Computed values

formula, space group, system, method, result
NaAuHfO3, P21/m, -, r²SCAN, E_form -2.33 eV/atom
Ta5Nb6Pd, Immm, "neutral Nb vacancy (V(Nb)) (next to 1 Pd and 7 Ta), 24-atom cell", SG4, DOS within ~0.4 eV of E_F 1.119 states/eV per atom
CaAlNO, Pmc2_1, -, r²SCAN+D3(BJ)-ATM, conduction-band effective mass 0.39 m₀
4H-NbSe2, P-6m2, -, r²SCAN+rVV10, ε_2^inter(3 eV) 8.8; ε_2^inter(5 eV) 13